Computed values

SevenNet-0 (machine-learned potential) gives monoclinic Mg$_{4}$SnSeS$_{2}$Te$_{2}$ (#6) a cell volume (20 atoms) of 465.7 Å³.